## Ca1 Cd7 I40 Rb24 in #119
HSEsol results
volume of the conventional unit cell (Z = 2): 6299 Å³
volume per atom: 43.74 Å³